First-principles data

- TiCrSi$_{2}$ in Pbam, no. 55: r²SCAN density of states at the Fermi energy 0.53 per eV per atom
- Y$_{3}$ScSi$_{2}$ in Immm, no. 71: r²SCAN density of states at the Fermi energy 0.59 per eV per atom